According to r2SCAN+rVV10, Y<sub>2</sub>CdSe<sub>4</sub> (yttrium cadmium selenide) [Pnma] has a unit cell volume of 787.9 Å³ and a number of formula units Z of 4. According to DFT-LDA, B5N4P [I-4] has a conventional cell volume of 135.9 Å³ and a number of formula units Z of 2. According to PBE+U, K<sub>2</sub>Ni<sub>3</sub>MnF<sub>12</sub> (potassium nickel manganese fluoride) [R-3m] has a volume of the unit cell (hexagonal axes) of 819.2 Å³ and a number of formula units Z of 3. At the r2SCAN meta-GGA level, the Sr-Rh-Cu-Sn compound Sr<sub>2</sub>RhCu<sub>3</sub>Sn<sub>4</sub> [P-4m2] shows a unit cell volume (10 atoms) of 222.1 Å³. At the r2SCAN+rVV10 level, RhTeCl [R3m] shows a unit cell volume (hexagonal axes, Z = 3) of 211.4 Å³. At the rev-vdW-DF2 level, CrSe<sub>2</sub> (chromium selenide) [P6<sub>3</sub>/mmc] shows a cell volume V (Z = 2) of 112.7 Å³ and a volume per atom of 18.78 Å³. At the r2SCAN+rVV10 level, AsSe<sub>2</sub> [C2/m] shows a unit cell volume of 596.4 Å³ and a number of formula units Z of 8. At the r2SCAN meta-GGA level, Ti<sub>3</sub>RuGa<sub>2</sub>Ge<sub>3</sub> (titanium ruthenium gallium germanide) [P2<sub>1</sub>] shows a volume of the unit cell (Z = 8) of 1197 Å³.